Simulation summary

At the AMSET without the carriers' screening of phonons (r²SCAN's bands fitted to HSE06's, with spin-orbit coupling) level, RbAs (space group P212121) shows a relative contribution of polar optical phonons to hole scattering in the pure crystal at 600 K of 96 %, an AMSET peak σS² along the most favorable axis divided by σS² along the least favorable axis at equal p-type doping and 600 K of 11.1, a (S²σ)_max for hole doping along the highest-PF axis (AMSET, T = 600 K) of 12.7 μW/(cm K²), an AMSET electrical conductivity at 600 K for a hole concentration of 10¹⁹ cm⁻³ of 4 S/cm and a hole mobility at p = 10¹⁹ cm⁻³ and 600 K (AMSET) of 2 cm²/Vs.